Formula & Space group & Functional & Result \\
\hline
AsGa2AlN4 & Pm & DFT-PBEsol & cell volume V 94.39 Å³; number of formula units Z 1 \\
Li₂CdGeSe₃Te & No. 8 & DFT-r2SCAN & cell volume V (Z = 2) 416.7 Å³ \\
NaPdIn & No. 63 & DFT-r2SCAN & cell volume V 298.3 Å³; number of atoms in the cell 12 \\
KLiTlSb & No. 160 & CAM-B3LYP & cell volume V (hexagonal axes, Z = 3) 395.9 Å³; volume per atom 32.99 Å³ \\
W₃VMn₈ & No. 156 & MACE-MPA-0 (machine-learned potential) & cell volume V 147.8 Å³; number of atoms in the cell 12; volume per atom 12.32 Å³ \\
InGa₃B₂P₆ & No. 156 & DFT-PBEsol & cell volume V 214.5 Å³; number of formula units Z 1; volume per atom 17.87 Å³ \\
potassium hexafluorostannate(IV) & No. 147 & SevenNet-0 (machine-learned potential) & cell volume V (Z = 1) 152.8 Å³ \\
Bi₂TeO₆ & No. 41 & SevenNet-l3i5 (machine-learned potential) & cell volume V (Z = 4) 508.6 Å³ \\
SrZrN₂ & No. 129 & CHGNet 0.3.0+D3(BJ) (machine-learned potential) & cell volume V 135.0 Å³; number of atoms in the cell 8 \\
Ca₂TeF₂ & No. 139 & DFT-PBEsol & cell volume V 190.7 Å³; number of formula units Z 2 \\
LiPN2 & Pna21 & DFT-r2SCAN & cell volume V 148.6 Å³; number of formula units Z 4 \\
AgPdSn & No. 139 & DFT-r2SCAN & cell volume V 224.1 Å³; number of formula units Z 4 \\
Ag₂HgPdCl₆ & No. 2 & r2SCAN+rVV10 & cell volume V 236.5 Å³; number of formula units Z 1 \\
TiMo₃N₄ & No. 187 & DFT-HSE06 & cell volume V (Z = 1) 77.68 Å³ \\
zinc-blende magnesium sulphide & - & DFT-r2SCAN & cell volume V (Z = 4) 181.6 Å³; volume per atom 22.70 Å³ \\
Rb3AuSn4 & Pmmn & MACE-MPA-0+D3(BJ) (machine-learned potential) & cell volume V (16 atoms) 601.4 Å³ \\
LuFe4Ge2 & Pnnm & DFT-r2SCAN & cell volume V 204.8 Å³; number of atoms in the cell 14 \\
Y₂GeP & No. 63 & DFT-r2SCAN & cell volume V (Z = 4) 367.7 Å³ \\
Sc₄Ir₂Mg & No. 166 & PET-OMAD-S (machine-learned potential) & cell volume V (hexagonal axes) 403.2 Å³; number of formula units Z 3 \\
zinc-blende CdSe & F-43m & Stillinger-Weber (force field) & cell volume V 221.4 Å³; number of formula units Z 4; volume per atom 27.68 Å³ \\
Co₃Au & No. 221 & EAM (force field) & cell volume V 50.45 Å³; number of atoms in the cell 4 \\
K₂LiAgF₆ & No. 225 & DFT-r2SCAN & cell volume V 543.6 Å³; number of formula units Z 4 \\
La₂CdCuSi₂ & No. 187 & DFT-HSE06 & cell volume V 139.6 Å³; number of atoms in the cell 6 \\
NaCaNdF₆ & No. 143 & r2SCAN0 & cell volume V (Z = 1) 114.0 Å³ \\
Li₂Ta₃N₅ & No. 12 & DFT-r2SCAN & cell volume V 396.8 Å³; number of atoms in the cell 40 \\
TiTaC₂ & No. 10 & DFT-r2SCAN & cell volume V (12 atoms) 128.3 Å³; volume per atom 10.69 Å³ \\
RbPaSe₃ & No. 62 & r2SCAN+rVV10 & cell volume V (20 atoms) 643.2 Å³ \\
Ba₂AuAlSi₂ & No. 187 & DFT-r2SCAN & cell volume V 166.1 Å³; number of atoms in the cell 6; volume per atom 27.69 Å³ \\
Sr2TaNbN2O4 & P4cc & DFT-PBEsol & cell volume V 260.7 Å³; number of atoms in the cell 20; volume per atom 13.03 Å³ \\
Ba₂Al & No. 12 & PET-OMAD-S (machine-learned potential) & cell volume V (12 atoms) 540.0 Å³ \\
GaAl2PSb2 & Imm2 & DFT-r2SCAN & cell volume V 312.5 Å³; number of formula units Z 2; volume per atom 26.04 Å³ \\
AuGaS₂ & No. 187 & DFT (LDA) & cell volume V 251.7 Å³; number of formula units Z 3 \\